[r²SCAN+rVV10] bcc Cs(110) on top of cubic HfW₂(110): work of separation = 1.00 J/m², shortest distance across = 3.72 Å, contact potential = -2.09 eV
[r²SCAN+rVV10] rhombohedral CrCl₃(0001) on top of antifluorite Na₂O(111): work of separation = 0.35 J/m², shortest distance across = 2.80 Å, interface dipole = 1.99 eV
[r²SCAN+rVV10] antifluorite Rh₂P(111) on top of MAX-phase Ti₂GaN(0001): work of separation = 4.34 J/m², shortest distance across = 2.23 Å, contact potential = -0.133 eV
[r²SCAN+rVV10] sillenite Bi₁₂SiO₂₀(100) on top of tetragonal Sr₄As₂O(001): work of separation = 1.17 J/m², shortest distance across = 2.40 Å, interface dipole = -0.84 eV